Computed values

vdW-DF3-opt2 run on ZrSn2S5Se in P3m1, #156 finished: unit cell volume (9 atoms) = 208.8 Å³, volume per atom = 23.20 Å³